[r²SCAN] AcGaOS₂ (space group #57): energy above hull = 0.0 meV/atom, cohesive energy = 5.22 eV/atom, density = 6.31 g/cm³, formation energy with spin-orbit coupling = -2.196 eV/atom